DFT results

hexagonal Ni3Mg2La [P6/mmm, #191]
functional: r2SCAN
formation energy: -0.22 eV per atom

GdGaF6 [R-3]
functional: r2SCAN
formation energy: -3.60 eV per atom

orthorhombic In4Pd2MgLa [Amm2, #38]
functional: r2SCAN
formation energy: -0.61 eV per atom

tetragonal K2TeBr4 [I4/mmm, #139]
functional: HSE06
formation energy: -1.26 eV per atom

BaEr2Te4 [Pnma]
functional: r2SCAN+rVV10
formation energy: -1.82 eV per atom

rhombohedral Ga2Mn2V3 [R-3m, #166]
functional: r2SCAN
formation energy: -0.27 eV per atom

Pb3CdSSe3 [Cm]
functional: rSCAN
remark: doubtful: it includes the strain energy of another functional's geometry
formation energy: -0.65 eV per atom

scheelite-type ScLiF4
functional: PBEsol
formation energy: -3.63 eV per atom

hexagonal SnNaSb [P63mc, #186]
functional: LDA
formation energy: -0.24 eV per atom

orthorhombic Ag2NbS8P2 [Pnma, #62]
functional: PBEsol
formation energy: -0.41 eV per atom

Ra2CeNbO6 [C2/m]
functional: r2SCAN+U
formation energy: -3.35 eV per atom

K2TlCl3 [Immm]
functional: r2SCAN+SOC
formation energy: -1.85 eV per atom